Calculated properties

Formula, Space group, Method, "Constant-volume heat capacity (Cv, 50 K) [J/(mol K)]", "Constant-volume heat capacity (Cv, 100 K) [J/(mol K)]", "Constant-volume heat capacity (Cv, 200 K) [J/(mol K)]", "Constant-volume heat capacity (Cv, 298 K) [J/(mol K)]", "Constant-volume heat capacity (Cv, 600 K) [J/(mol K)]", "Constant-volume heat capacity (Cv, 1000 K) [J/(mol K)]", experiment
Ag₂GeS₂Se₂Sr, "C2, No. 5", r2SCAN, 88.8, 140.0, 177.6, 188.8, 196.8, 198.4, -
hexagonal F₆K₂Mn, -, r2SCAN+U, 54.0, 106.2, 162.0, 188.1, 213.3, 220.5, -
MnO₂ (manganese oxide), "P4₂/m, No. 84", r2SCAN+U, 3.0, 12.3, 35.4, 50.7, 67.2, 72.0, MnO2 (phase not stated): heat capacity 52.78 J/(mol K) (273 K)
Zr₅Pt₃ intermetallic, "P6₃/mcm, No. 193", r2SCAN, 91.2, 155.2, 186.4, 193.6, 197.6, 199.2, -
Mg₂TaN₃ (magnesium tantalum nitride), "Cmc2₁, No. 36", r2SCAN, 12.6, 37.2, 81.0, 106.8, 135.6, 144.0, -
FeNaO₈Se₂, "C2/m, No. 12", r2SCAN+U, 43, 104, 180, 221, 271, 288, -
CuTa2F12, P-1, r2SCAN+rVV10, 78, 166, 260, 304, 352, 366, -
CaOSe₂V, "C2/m, No. 12", r2SCAN, 30.0, 70.0, 101.5, 112.0, 121.0, 123.5, -
Pd₉Si₂ (palladium silicide), "Pnma, No. 62", r2SCAN, 88, 180, 241, 258, 271, 273, -
Cu2As2Se5, C2/m, r2SCAN+rVV10, 95.4, 160.2, 203.4, 214.2, 222.3, 223.2, -
ScIr₃B₄ (scandium iridium boride), "P6₃/m, No. 176", r2SCAN, 26.4, 69.6, 124.0, 153.6, 185.6, 194.4, -
Ca2SnO4, Pbam, r2SCAN, 14.0, 51.1, 110.6, 138.6, 164.5, 170.8, -
Mg₂AlTaN₄ (magnesium aluminum tantalum nitride), "Pmn2₁, No. 31", r2SCAN, 12.8, 41.6, 99.2, 136.8, 179.2, 192.0, -
NiPdO₃ (nickel palladium oxide), "R3̄, No. 148", r2SCAN+U, 8.0, 30.0, 69.5, 92.0, 115.0, 121.0, -
KTlCl₄ (potassium thallium chloride), "I4₁/a, No. 88", r2SCAN+rVV10, 70.8, 109.8, 135.6, 142.8, 148.2, 148.8, -
O₆SeY₂, "I4₁/acd, No. 142", r2SCAN, 23.4, 68.4, 133.2, 167.4, 205.2, 216.9, -
Ca2Pd3O8, R-3m, r2SCAN, 23, 78, 181, 240, 299, 315, -
monoclinic O₂Zr, "P2₁/c, No. 14", r2SCAN, 5.1, 19.2, 43.5, 56.4, 69.3, 72.6, "heat capacity 56.1 J/(mol K) (baddeleyite, 298 K)"
monoclinic CaGa₂O₄, -, r2SCAN, 22.4, 58.8, 106.4, 132.3, 161.0, 169.4, -
ordered MnGa₀.₅Al₀.₅, "Pmmm, No. 47", r2SCAN, 8.0, 26.0, 41.2, 45.6, 48.8, 49.4, -
B₂CaH₁₀N₂, "C2, No. 5", r2SCAN+rVV10, 22, 60, 108, 144, 226, 286, -
NaLiAl₂Te₄ (sodium lithium aluminum telluride), "I4̄, No. 82", r2SCAN+rVV10, 76.0, 125.6, 171.2, 185.6, 196.0, 198.4, -
CaY₂Se₄ (calcium yttrium selenide), "Imma, No. 74", r2SCAN+rVV10, 58.1, 122.5, 158.2, 167.3, 172.9, 173.6, -
AgZnF₆ (silver zinc fluoride), "R3̄, No. 148", r2SCAN, 36.0, 90.4, 148.0, 171.2, 191.2, 196.8, -
Bi4Te3S3, R3m, r2SCAN+rVV10, 125, 197, 234, 242, 248, 249, -
chalcopyrite CuInTe₂, -, r2SCAN+rVV10, 45.6, 77.2, 93.2, 96.8, 98.8, 99.6, -
tetragonal Bi₂Pd, -, r2SCAN+rVV10, 53.1, 68.1, 72.9, 74.1, 74.7, 74.7, -
GeO₄V, "Cmmm, No. 65", r2SCAN+U, 6.0, 29.4, 76.2, 104.4, 135.6, 144.0, -
K₂O₆TeTh, "Fm3̄m, No. 225", r2SCAN, 43, 105, 171, 203, 235, 244, -
AlAs₂LiO₇, "C2, No. 5", r2SCAN, 21, 68, 144, 189, 244, 263, -
YCu₃V₄O₁₂ (yttrium copper vanadium oxide), "C2/m, No. 12", r2SCAN+U, 42, 142, 306, 390, 466, 486, -
Ba2AgAs, Fm-3m, r2SCAN+rVV10, 66.8, 89.2, 96.8, 98.4, 99.6, 99.6, -